Calculated properties

When amorphous Al64Si36 oxide is calculated with r2SCAN+rVV10 (remark: a learned potential made the glass), the harmonic lattice specific heat CV at 100 K is 0.240 J g⁻¹ K⁻¹, the harmonic lattice specific heat CV at 150 K is 0.406 J g⁻¹ K⁻¹, the harmonic lattice specific heat CV at 200 K is 0.549 J g⁻¹ K⁻¹, the harmonic lattice specific heat CV at 250 K is 0.669 J g⁻¹ K⁻¹, the harmonic lattice specific heat CV at room temperature is 0.767 J g⁻¹ K⁻¹ and the harmonic lattice specific heat CV at 400 K is 0.907 J g⁻¹ K⁻¹. We ran r2SCAN+rVV10 on amorphous Hf53Al47 oxide (remark: a learned potential made the glass) and found that its harmonic lattice specific heat CV at 100 K is 0.132 J g⁻¹ K⁻¹, its harmonic lattice specific heat CV at 150 K is 0.208 J g⁻¹ K⁻¹, its harmonic lattice specific heat CV at 200 K is 0.272 J g⁻¹ K⁻¹, its harmonic lattice specific heat CV at 250 K is 0.323 J g⁻¹ K⁻¹, its harmonic lattice specific heat CV at room temperature is 0.361 J g⁻¹ K⁻¹ and its harmonic lattice specific heat CV at 400 K is 0.412 J g⁻¹ K⁻¹. When a-Zr0.53La0.23Hf0.12Ti0.12O1.885 is calculated with r2SCAN+rVV10 (remark: a learned potential made the glass), the harmonic lattice specific heat CV at 500 K is 0.472 J g⁻¹ K⁻¹ and the harmonic lattice specific heat CV at 600 K is 0.486 J g⁻¹ K⁻¹. When a-Sn0.6Ga0.21Al0.19O1.8 is calculated with r2SCAN+rVV10 (remark: a learned potential made the glass), the harmonic lattice specific heat CV at 100 K is 0.164 J g⁻¹ K⁻¹, the harmonic lattice specific heat CV at 150 K is 0.254 J g⁻¹ K⁻¹, the harmonic lattice specific heat CV at 200 K is 0.327 J g⁻¹ K⁻¹, the harmonic lattice specific heat CV at 250 K is 0.383 J g⁻¹ K⁻¹, the harmonic lattice specific heat CV at room temperature is 0.425 J g⁻¹ K⁻¹ and the harmonic lattice specific heat CV at 400 K is 0.480 J g⁻¹ K⁻¹. We ran r2SCAN+rVV10 on a-Ge47Sb9Si13Te31 (remark: a learned potential made the glass) and found that its harmonic lattice specific heat CV at 100 K is 0.191 J g⁻¹ K⁻¹, its harmonic lattice specific heat CV at 150 K is 0.228 J g⁻¹ K⁻¹, its harmonic lattice specific heat CV at 200 K is 0.248 J g⁻¹ K⁻¹, its harmonic lattice specific heat CV at 250 K is 0.259 J g⁻¹ K⁻¹, its harmonic lattice specific heat CV at room temperature is 0.265 J g⁻¹ K⁻¹ and its harmonic lattice specific heat CV at 400 K is 0.273 J g⁻¹ K⁻¹. When a-Si–C (90 at.% Si and 10 at.% C, 2.368 g/cm3) is calculated with r2SCAN+rVV10 (remark: a learned potential made the glass), the harmonic lattice specific heat CV at 100 K is 0.277 J g⁻¹ K⁻¹, the harmonic lattice specific heat CV at 150 K is 0.447 J g⁻¹ K⁻¹, the harmonic lattice specific heat CV at 200 K is 0.576 J g⁻¹ K⁻¹, the harmonic lattice specific heat CV at 250 K is 0.667 J g⁻¹ K⁻¹, the harmonic lattice specific heat CV at room temperature is 0.731 J g⁻¹ K⁻¹ and the harmonic lattice specific heat CV at 400 K is 0.809 J g⁻¹ K⁻¹. We ran r²SCAN on Co73Cu10Ta17 amorphous alloy (remark: a learned potential made the glass; some cells are partly ordered) and found that its harmonic lattice specific heat CV at 500 K is 0.303 J g⁻¹ K⁻¹ and its harmonic lattice specific heat CV at 600 K is 0.306 J g⁻¹ K⁻¹. When a-As29Ge23S24Se24 is calculated with r2SCAN+rVV10 (remark: a learned potential made the glass), the harmonic lattice specific heat CV at 100 K is 0.234 J g⁻¹ K⁻¹, the harmonic lattice specific heat CV at 150 K is 0.293 J g⁻¹ K⁻¹, the harmonic lattice specific heat CV at 200 K is 0.325 J g⁻¹ K⁻¹, the harmonic lattice specific heat CV at 250 K is 0.343 J g⁻¹ K⁻¹, the harmonic lattice specific heat CV at room temperature is 0.354 J g⁻¹ K⁻¹ and the harmonic lattice specific heat CV at 400 K is 0.366 J g⁻¹ K⁻¹. When a-Ge13Sb14Te73 is calculated with r2SCAN+rVV10 (remark: a learned potential made the glass), the harmonic lattice specific heat CV at 500 K is 0.207 J g⁻¹ K⁻¹ and the harmonic lattice specific heat CV at 600 K is 0.207 J g⁻¹ K⁻¹. When a-Ga0.65In0.27Zn0.08O1.46 is calculated with r2SCAN+rVV10 (remark: a learned potential made the glass), the harmonic lattice specific heat CV at 100 K is 0.191 J g⁻¹ K⁻¹, the harmonic lattice specific heat CV at 150 K is 0.282 J g⁻¹ K⁻¹, the harmonic lattice specific heat CV at 200 K is 0.353 J g⁻¹ K⁻¹, the harmonic lattice specific heat CV at 250 K is 0.406 J g⁻¹ K⁻¹, the harmonic lattice specific heat CV at room temperature is 0.445 J g⁻¹ K⁻¹ and the harmonic lattice specific heat CV at 400 K is 0.495 J g⁻¹ K⁻¹. When B30Cu43Ni16Zr11 amorphous alloy is calculated with r²SCAN (remark: a learned potential made the glass), the harmonic lattice specific heat CV at 100 K is 0.228 J g⁻¹ K⁻¹, the harmonic lattice specific heat CV at 150 K is 0.310 J g⁻¹ K⁻¹, the harmonic lattice specific heat CV at 200 K is 0.361 J g⁻¹ K⁻¹, the harmonic lattice specific heat CV at 250 K is 0.396 J g⁻¹ K⁻¹, the harmonic lattice specific heat CV at room temperature is 0.419 J g⁻¹ K⁻¹ and the harmonic lattice specific heat CV at 400 K is 0.448 J g⁻¹ K⁻¹. We ran r2SCAN+rVV10 on a-Si0.78C0.13N0.09 (2.483 g/cm3) (remark: a learned potential made the glass) and found that its harmonic lattice specific heat CV at 500 K is 0.884 J g⁻¹ K⁻¹ and its harmonic lattice specific heat CV at 600 K is 0.918 J g⁻¹ K⁻¹. We ran r2SCAN+rVV10 on a-Sn0.51Ga0.3Hf0.19O1.85 (remark: a learned potential made the glass) and found that its harmonic lattice specific heat CV at 500 K is 0.436 J g⁻¹ K⁻¹ and its harmonic lattice specific heat CV at 600 K is 0.451 J g⁻¹ K⁻¹. We ran r2SCAN+rVV10 on a-Ta0.53Ti0.28Nb0.11Si0.08O2.32 (remark: a learned potential made the glass) and found that its harmonic lattice specific heat CV at 100 K is 0.153 J g⁻¹ K⁻¹, its harmonic lattice specific heat CV at 150 K is 0.231 J g⁻¹ K⁻¹, its harmonic lattice specific heat CV at 200 K is 0.293 J g⁻¹ K⁻¹, its harmonic lattice specific heat CV at 250 K is 0.340 J g⁻¹ K⁻¹, its harmonic lattice specific heat CV at room temperature is 0.376 J g⁻¹ K⁻¹ and its harmonic lattice specific heat CV at 400 K is 0.424 J g⁻¹ K⁻¹. When a-Si-H (10 at.% H, balance Si, 2.199 g/cm3) is calculated with r2SCAN+rVV10 (remark: a learned potential made the glass), the harmonic lattice specific heat CV at 100 K is 0.306 J g⁻¹ K⁻¹, the harmonic lattice specific heat CV at 150 K is 0.475 J g⁻¹ K⁻¹, the harmonic lattice specific heat CV at 200 K is 0.603 J g⁻¹ K⁻¹, the harmonic lattice specific heat CV at 250 K is 0.693 J g⁻¹ K⁻¹, the harmonic lattice specific heat CV at room temperature is 0.755 J g⁻¹ K⁻¹ and the harmonic lattice specific heat CV at 400 K is 0.830 J g⁻¹ K⁻¹. When a-O0.6Li0.2Ta0.2 is calculated with r2SCAN+rVV10 (remark: a learned potential made the glass), the harmonic lattice specific heat CV at 500 K is 0.466 J g⁻¹ K⁻¹ and the harmonic lattice specific heat CV at 600 K is 0.483 J g⁻¹ K⁻¹.